Calculated properties

- orthorhombic strontium hafnate (101)/hexagonal ruthenium(10-10): r2SCAN+rVV10 (remark: this method missed its lab check) electronic permittivity of the film along the normal 4.12